{"compound": "Nb2N3", "space_group": "No. 62", "system": "single platinum impurity atom", "method": "r2SCAN", "ΔH_sol(Pt on Nb site) [eV]": 3.41, "heat of solution of platinum on the niobium sublattice at the solubility limit [eV]": 3.54, "volume change per Pt atom substituting for Nb [Å^3]": 4.0}